Compound	Symmetry	Theory	Bulk modulus [GPa]	experiment
Ag2SiTe4Zn	I-4, No. 82	r²SCAN+rVV10	50	-
β-tellurium trioxide	-	r²SCAN+rVV10	118	-
CGaV2	P63/mmc, No. 194	PBEsol	192	-
GeK2Te4Zn	I-42m, No. 121	r2SCAN	20	-
Ga16Hf6Ru7	Fm-3m, No. 225	r2SCAN	155	-
CeO6Te2	P21/c, No. 14	r2SCAN	46	-
Al2BiLaO6	R3, No. 146	r2SCAN	175	-
Ho5S7	C2/m, No. 12	PBEsol	87	-
PdZnZr	P63/mmc, No. 194	r2SCAN	135	-
thulium monosulfide	Fm-3m, No. 225	r²SCAN+rVV10	116	-
CoNi3Cu8	P-3m1	PBEsol	188	-
LaO3	Cmcm, No. 63	r2SCAN	98	-
Nb2SnTa	Cmcm, No. 63	r2SCAN	171	-
C24H16Cl2Cu2N2O2	P-1, No. 2	r²SCAN+rVV10	19	-
P3Sr	C2/m, No. 12	r2SCAN	51	-
Hf3Pd	P4/mmm	r2SCAN	129	-
LiS4Ti2	C2/m, No. 12	r2SCAN	50	-
Ge2NbZr2	P4/mbm, No. 127	r2SCAN	150	-
ordered CaTe0.25Se0.75	R3m, No. 160	r2SCAN	33	-
BaCaSi2Zn2	P-3m1, No. 164	r2SCAN	54	-
FeMn2O6Ta	R3, No. 146	r²SCAN+U	182	-
rocksalt rubidium bromide	Fm-3m, No. 225	RPBE	9	bulk modulus 13 GPa (rocksalt, 293 K)
Ba2Br2S	R-3m, No. 166	r²SCAN+rVV10	19	-
ordered Rb2Se0.5S0.5	P4/mmm, No. 123	r²SCAN+rVV10	18	-